[r²SCAN] Ba₅CaMg₄ (P4/mmm): absorption of a small sphere in water (400 to 700 nm) = 33 μm²/μm³, absorption of a small sphere in water (700 to 1350 nm) = 11 μm²/μm³